Calculated properties

Q: What does r2SCAN meta-GGA give for tetragonal Ba2Rh3PdSn4 [No. 115]?
A: The calculated Eg is 0.0 eV.

Task: estimate the r2SCAN meta-GGA result for CsK3Bi2O5 [Cm].
Answer: calculated Eg 3.3 eV